First-principles data

Task: estimate the DFT-r2SCAN result for GeSiO4 (P3121).
Answer: largest longitudinal piezoelectric stress constant 0.22 C m⁻², maximum longitudinal piezoelectric strain constant 4.0 pC/N, maximum shear piezoelectric response d_shear 8.1 pC/N, absolute value of the hydrostatic piezoelectric charge coefficient 0.0 pC/N, effective g33 along the optimum direction 85.3 mV m/N and (k_t²)_max 1.5 %

Q: What does r²SCAN+rVV10 and r²SCAN give for CuAu-ordered copper indium telluride (P-4m2)?
A: The largest longitudinal piezoelectric stress constant is 0.05 C m⁻², the maximum longitudinal piezoelectric strain constant is 0.8 pC/N, the maximum shear piezoelectric response d_shear is 1.6 pC/N, the absolute value of the hydrostatic piezoelectric charge coefficient is 0.0 pC/N, the effective g33 along the optimum direction is 6.7 mV m/N and the (k_t²)_max is 0.0 %.

Task: estimate the r²SCAN+U and HSE06 result for FeTiSbO6 (P42nm).
Answer: largest longitudinal piezoelectric stress constant 0.38 C m⁻², maximum longitudinal piezoelectric strain constant 1.3 pC/N, maximum shear piezoelectric response d_shear 2.5 pC/N, absolute value of the hydrostatic piezoelectric charge coefficient 1.6 pC/N, effective g33 along the optimum direction 5.5 mV m/N and (k_t²)_max 0.2 %

Task: estimate the r²SCAN and HSE06 result for Gd3ScO6 (gadolinium scandium oxide) (Cmc21).
Answer: largest longitudinal piezoelectric stress constant 0.50 C m⁻², maximum longitudinal piezoelectric strain constant 4.3 pC/N, maximum shear piezoelectric response d_shear 8.8 pC/N, absolute value of the hydrostatic piezoelectric charge coefficient 0.5 pC/N, effective g33 along the optimum direction 29.3 mV m/N and (k_t²)_max 0.8 %